Computed values

r2SCAN gives MgIr2Ge (Fm-3m, #225) an Im ε_inter at ħω = 3 eV of 17 and an Im ε_inter at ħω = 5 eV of 8.6. r2SCAN predicts that Ca3Pd8Bi (R3m) has an Im ε_inter at ħω = 3 eV of 12 and an Im ε_inter at ħω = 5 eV of 6.0. r2SCAN predicts that CaCuAu4 (C2/m, #12) has an Im ε_inter at ħω = 3 eV of 8.8 and an Im ε_inter at ħω = 5 eV of 5.4. r2SCAN gives Y3Pd2Sn3 (P-62m, #189) an Im ε_inter at ħω = 0.5 eV of 66, an Im ε_inter at ħω = 0.75 eV of 71, an Im ε_inter at ħω = 1 eV of 38, an Im ε_inter at ħω = 1.25 eV of 25, an Im ε_inter at ħω = 1.5 eV of 21 and an Im ε_inter at ħω = 2 eV of 15.